Computed values

We ran r2SCAN+rVV10 on AgAuC₄S₄O₁₂F₁₂ (C2/c) and found that its unit-cell volume is 1750 Å³, its number of atoms in the cell is 136 and its volume per atom is 12.87 Å³.
We ran DFT (LDA) on NbRu4Al3 (Pmmm) and found that its unit-cell volume is 109.1 Å³ and its number of formula units Z is 1.
We ran DFT-PBEsol on Ti₃C₂Si (P6₃/mmc) and found that its volume of the unit cell is 141.0 Å³ and its number of atoms in the cell is 12.
We ran DFT-r2SCAN on Rb₂K₃NaO₂Te (Pmm2) and found that its unit cell volume (9 atoms) is 297.4 Å³.
We ran DFT-PBEsol on RuIrGe (P4/nmm) and found that its conventional cell volume is 88.20 Å³ and its number of formula units Z is 2.
When Cd4Te3S (P-43m) is calculated with DFT-PBE, the unit cell volume is 272.0 Å³, the number of formula units Z is 1 and the volume per atom is 34.00 Å³.
When lanthanum gallium silicate (La₃Ga₅SiO₁₄) (P3) is calculated with DFT-r2SCAN, the volume of the unit cell (Z = 1) is 294.9 Å³.
When lithium hydride (LiH) (P6₃/mmc) is calculated with DFT-r2SCAN, the unit cell volume (4 atoms) is 37.32 Å³.